Formula	Space group	Functional	Result
Hf2TiNi2Pd2As4	Pm	DFT (r2SCAN)	enthalpy of formation -0.8 eV per atom
SrLiC₃O₃N₃	C2/c	DFT (r2SCAN)	Li a-axis RMS displacement at 298 K 0.119 angstrom; root-mean-square displacement of lithium atoms along b at 298 K 0.108 angstrom; 298 K rms displacement ⟨u_c²⟩^(1/2) of lithium atoms 0.117 angstrom; Sr a-axis RMS displacement at 298 K 0.081 angstrom; root-mean-square displacement of strontium atoms along b at 298 K 0.093 angstrom; 298 K rms displacement ⟨u_c²⟩^(1/2) of strontium atoms 0.109 angstrom